Simulation summary

Task: estimate the r²SCAN+rVV10 result for amorphous SiNH (atomic ratio Si:N:H = 40:55:5, 2.577 g/cc) (remark: a learned potential made the glass; the glass is under strong stress).
Answer: vibrational entropy at 300 K 1.24 k_B per atom and zero-point energy 115 meV/atom

Q: What does PBEsol+DMFT give for D022 TiAl3?
A: The electronic heat capacity coefficient γ is 4.512 mJ/(mol K²).